DFT results

At the N12 level, the (001) surface plane of Co2Pt (I4_1/amd, No. 141) (16.4 Å slab) (remark: doubtful) shows a spin polarisation near the Fermi level of -69.27 %.
At the PBEsol level, Mn3FeCo12 (Im-3m, No. 229) (at the lattice parameters of Mn3FeIr12) shows a spin polarisation near the Fermi level of -69.09 %.
At the r²SCAN level, ZrCrAu8 (P4/m) (on the lattice of ZrTiAu8) (remark: doubtful) shows a spin polarisation near the Fermi level of 32.20 %.